Calculated properties

Li2Ni3F12 in R-3 was studied in r2SCAN+U, where its calculated density equals 4.10 g/cc and its energy above the convex hull of competing phases equals 26 meV atom⁻¹.